First-principles data

Within r2SCAN meta-GGA, Mg3Fe2Ga (Fd-3m) is found to have a Fe 3d PDOS at E$_{F}$ (states/eV/Fe atom) of 0.56, a Ga 4s PDOS at E$_{F}$ (states/eV/Ga atom) of 0.034 and a Ga 4p PDOS at E$_{F}$ (states/eV/Ga atom) of 0.36.

Within r2SCAN meta-GGA, Fe2 Sc1 Ta1 (P4/mmm) is found to have an average volume per atom of 14.6 Å3/atom.

Cd1 Cu1 O1 S1 (P4/nmm) (+1.5% biaxial strain parallel to (100)) was studied in r2SCAN+SOC, where its calculated energy band gap equals 0.00 eV.

As measured, Mg1 N2 O6 (cubic, Pa-3) has a density of 2.3 g/cm³ (298 K). Within r2SCAN meta-GGA, Mg1 N2 O6 (Pca2$_{1}$) is found to have an energy above the ground-state hull of 7 meV per atom, a cohesive energy (E$_{coh}$) of 4.08 eV per atom and a crystal density of 2.36 g/cm³.

GdCmV2O8 (I-4m2) was studied in r2SCAN shifted to the HSE06 gap, where its n(0) equals 2.05, its high-frequency dielectric constant equals 4.19, its refractive index n (λ = 589 nm) equals 2.10, its birefringence in the long-wavelength limit equals 0.147, its birefringence value (Δn) at λ = 589 nm equals 0.158 and its Abbe coefficient equals 29.

Within DFT-LDA, Ag2 I4 In1 Na1 (P2/m) (remark: doubtful: it includes the strain energy of another functional's geometry) is found to have a formation energy from the elements of -0.67 eV per atom.

In1 Ni3 (P6$_{3}$/mmc) was studied in r2SCAN meta-GGA, where its net spin moment equals 0.00 μ_B/atom.

Bi1 O6 Pt1 Tl1 (P312) (+0.8% biaxial strain parallel to (10-10)) was studied in SOGGA, where its density of states within about 0.2 eV of the Fermi energy equals 0.191 states/eV per atom, its strain energy per atom equals 0.768 meV per atom and its avg. in-plane stress (+ = tension) equals 1.393 GPa.